Simulation summary

| compound | symmetry | method | shear modulus [GPa] | E-modulus [GPa] | Poisson's ratio | ρ [g/cc] | modulus of hydrostatic compression [GPa] | universal elastic anisotropy (A$_{U}$) |
|---|---|---|---|---|---|---|---|---|
| Au1 Na2 Sn3 | P6$_{3}$/mmc | r2SCAN meta-GGA | 20.1 | 51.9 | 0.29 | 6.49 | 40.1 | 0.49 |